Calculated properties

1. Nb5Ir (space group P2/m): GGA-PBEsol cell volume V (Z = 1) 100.9 Å³
2. Fr2AgBiBr2Cl4 (space group I4/mmm): GGA-PBEsol cell volume V (20 atoms) 645.2 Å³
3. Ni3Fe (space group Fm-3m): GGA-PBE cell volume V 179.9 Å³, number of formula units Z 4
4. Pd4Si (space group Cmmm): r²SCAN cell volume V (10 atoms) 151.5 Å³, volume per atom 15.15 Å³
5. MoPd4 (space group R-3m): EAM (force field) cell volume V (hexagonal axes, 15 atoms) 229.2 Å³
6. Ga4PAs3 (space group Amm2): GFN1-xTB (tight binding) cell volume V 377.8 Å³, number of formula units Z 2
7. CaSc2O4 (space group Fd-3m): r2SCAN+U cell volume V (56 atoms) 745.4 Å³
8. V6RhSi (space group Pm-3): r²SCAN cell volume V (Z = 1) 104.6 Å³, volume per atom 13.08 Å³
9. W4CoAl7 (space group Imm2): MACE-MPA-0 (machine-learned potential) cell volume V 349.9 Å³, number of formula units Z 2, volume per atom 14.58 Å³
10. AgReTe4 (space group P21/c): r2SCAN+rVV10 cell volume V (12 atoms) 302.0 Å³
11. ScHf2IrGeSi (space group Cmcm): r²SCAN cell volume V 437.8 Å³, number of atoms in the cell 24, volume per atom 18.24 Å³
12. HoPO4 (space group I41/amd): GGA-PBEsol cell volume V 285.5 Å³, number of formula units Z 4, volume per atom 11.90 Å³